MgMnO3 (Pnma)
functional: r2SCAN+U
formation energy relative to the convex hull: 71 meV/atom
ρ: 4.64 g/cc

RbCeHg2I8 (P-1)
functional: r2SCAN+U
formation energy relative to the convex hull: 49 meV/atom
ρ: 4.62 g/cc

CsGaPu2Cl8 (P2/m)
functional: r2SCAN+rVV10
formation energy relative to the convex hull: 112 meV/atom
E_coh per atom: 3.95 eV atom⁻¹
ρ: 4.67 g/cc
E_form (SOC): -2.119 eV atom⁻¹

TlMoF4 (C2/c)
functional: r2SCAN+U
formation energy relative to the convex hull: 0.0 meV/atom
ρ: 6.33 g/cc
E_form (SOC): -2.515 eV atom⁻¹

As2Te2Se (R-3m)
functional: r2SCAN+rVV10
formation energy relative to the convex hull: 2 meV/atom
E_coh per atom: 2.82 eV atom⁻¹
ρ: 6.03 g/cc
E_form (SOC): -0.046 eV atom⁻¹

Ba3Eu2MoO9 (C2/m)
functional: DFT (r2SCAN)
formation energy relative to the convex hull: 31 meV/atom
E_coh per atom: 5.68 eV atom⁻¹
ρ: 6.62 g/cc

Np2H2I3Cl (P3m1)
functional: r2SCAN+rVV10
formation energy relative to the convex hull: 5 meV/atom
E_coh per atom: 3.91 eV atom⁻¹
ρ: 7.03 g/cc
E_form (SOC): -1.324 eV atom⁻¹

C12H14O6 (P21/c)
functional: r2SCAN+rVV10
formation energy relative to the convex hull: 189 meV/atom
E_coh per atom: 4.88 eV atom⁻¹
ρ: 1.54 g/cc

Tl2U2S5 (Cmce)
functional: r2SCAN+rVV10
formation energy relative to the convex hull: 18 meV/atom
E_coh per atom: 4.92 eV atom⁻¹
ρ: 7.73 g/cc
E_form (SOC): -1.316 eV atom⁻¹

Sm3FeO6 (Cmc2_1)
functional: r2SCAN+U
remark: 4f levels left out
formation energy relative to the convex hull: 9 meV/atom
ρ: 6.99 g/cc
net moment of the non-4f electrons: 5 μB per formula unit

CsRbNpBr6 (P-31c)
functional: r2SCAN+rVV10
formation energy relative to the convex hull: 74 meV/atom
E_coh per atom: 3.55 eV atom⁻¹
ρ: 4.17 g/cc
E_form (SOC): -1.828 eV atom⁻¹

Co2S3 (P21/m)
functional: DFT (r2SCAN)
formation energy relative to the convex hull: 59 meV/atom
E_coh per atom: 4.12 eV atom⁻¹
ρ: 4.75 g/cc
experimental value: Co2S3 (phase not stated): density = 4.8 g/cm³

Ce2EuSi2S8 (Cc)
functional: DFT (r2SCAN)
formation energy relative to the convex hull: 0.0 meV/atom
E_coh per atom: 5.04 eV atom⁻¹
ρ: 3.90 g/cc

C7H10CuN2O6 (P-1)
functional: r2SCAN+rVV10
formation energy relative to the convex hull: 219 meV/atom
E_coh per atom: 4.68 eV atom⁻¹
ρ: 2.07 g/cc

Sr2GdPaO6 (Fm-3m)
functional: DFT (r2SCAN)
formation energy relative to the convex hull: 157 meV/atom
E_coh per atom: 6.53 eV atom⁻¹
ρ: 6.48 g/cc
E_form (SOC): -3.438 eV atom⁻¹

NaLi3BaB6O12 (R-3)
functional: DFT (r2SCAN)
formation energy relative to the convex hull: 0.0 meV/atom
E_coh per atom: 6.10 eV atom⁻¹
ρ: 3.03 g/cc

K2Cu2Cl7 (P-1)
functional: r2SCAN+rVV10
formation energy relative to the convex hull: 60 meV/atom
E_coh per atom: 3.01 eV atom⁻¹
ρ: 2.88 g/cc

Rb2U3MoO12 (C2/m)
functional: r2SCAN+U
formation energy relative to the convex hull: 92 meV/atom
ρ: 5.96 g/cc

La2WN4 (Fddd)
functional: DFT (r2SCAN)
formation energy relative to the convex hull: 0.0 meV/atom
E_coh per atom: 6.41 eV atom⁻¹
ρ: 7.20 g/cc
E_form (SOC): -1.402 eV atom⁻¹

KNaAl2Br8 (R-3)
functional: r2SCAN+rVV10
formation energy relative to the convex hull: 8 meV/atom
E_coh per atom: 3.29 eV atom⁻¹
ρ: 3.36 g/cc

Ti(SeO3)2 (R3)
functional: r2SCAN+rVV10
formation energy relative to the convex hull: 64 meV/atom
E_coh per atom: 4.66 eV atom⁻¹
ρ: 3.97 g/cc

zavaritskite (BiOF)
functional: DFT (r2SCAN)
formation energy relative to the convex hull: 23 meV/atom
E_coh per atom: 3.92 eV atom⁻¹
ρ: 8.88 g/cc
E_form (SOC): -1.747 eV atom⁻¹
experimental value: density = 9.1 g/cm³ (E0_1 type)

Dy2CdGe4O12 (P-1)
functional: DFT (r2SCAN)
remark: 4f levels left out
formation energy relative to the convex hull: 24 meV/atom
ρ: 5.78 g/cc

Tl-2234 (Tl2Ba2Ca3Cu4O12)
functional: r2SCAN+U
formation energy relative to the convex hull: 5 meV/atom
ρ: 6.56 g/cc
E_form (SOC): -1.864 eV atom⁻¹

C9H16O (P3_1)
functional: r2SCAN+rVV10
formation energy relative to the convex hull: 115 meV/atom
E_coh per atom: 4.40 eV atom⁻¹
ρ: 1.21 g/cc

SnO (Pca21)
functional: r2SCAN+rVV10
formation energy relative to the convex hull: 59 meV/atom
E_coh per atom: 4.56 eV atom⁻¹
ρ: 5.88 g/cc
E_form (SOC): -1.394 eV atom⁻¹
experimental value: SnO (P4/nmm): cohesive energy = 4.3 eV per atom (heat of atomization of crystalline solid), formation enthalpy = -68.4 kcal/mol (single crystal, 298 K); SnO (tP4, P4/nmm): density = 6.45 g/cm³

ZnGa2VO6 (C2/c)
functional: r2SCAN+U
formation energy relative to the convex hull: 88 meV/atom
ρ: 5.12 g/cc

SrBi2Ta2O9 (I4/mmm)
functional: DFT (r2SCAN)
formation energy relative to the convex hull: 21 meV/atom
E_coh per atom: 6.00 eV atom⁻¹
ρ: 8.93 g/cc
E_form (SOC): -2.510 eV atom⁻¹
experimental value: SrBi2Ta2O9 (orthorhombic layered perovskite, Cmc21): density = 8.785 g/cm³ (theoretical density from lattice constants)

Cs2PtBr2F4 (I4/mmm)
functional: r2SCAN+rVV10
formation energy relative to the convex hull: 37 meV/atom
E_coh per atom: 3.58 eV atom⁻¹
ρ: 5.54 g/cc
E_form (SOC): -2.013 eV atom⁻¹

PCl5 (C2/m)
functional: r2SCAN+rVV10
formation energy relative to the convex hull: 0.0 meV/atom
E_coh per atom: 2.51 eV atom⁻¹
ρ: 2.33 g/cc
experimental value: PCl5 (P4/n): density = 2.12 g/cm³ (298 K)

Ca2AgScTe4 (P2/m)
functional: r2SCAN+rVV10
formation energy relative to the convex hull: 85 meV/atom
E_coh per atom: 4.07 eV atom⁻¹
ρ: 5.32 g/cc
E_form (SOC): -1.335 eV atom⁻¹

Cr2OSe (P21/m)
functional: DFT (r2SCAN)
formation energy relative to the convex hull: 166 meV/atom
E_coh per atom: 4.30 eV atom⁻¹
ρ: 5.39 g/cc